DFT results

Compound	Symmetry	Method	Relative decrease in electron velocity between the peak-velocity field and twice that field [%]	Maximum of the electron velocity–field curve [10⁷ cm/s]	Electric field to reach 90% of the maximum electron drift velocity [kV/cm]	MC-simulated electron mobility μ_n along the applied field [cm² V⁻¹ s⁻¹]	Field strength at which the electron drift velocity v_d peaks [kV/cm]	Mean electron energy ⟨E⟩ (F = 100 kV/cm) [eV]
Cu2MgSiSe3S	Cm	ensemble Monte Carlo (on r2SCAN's valleys corrected by HSE06)	27	1.51	27	790	38	0.409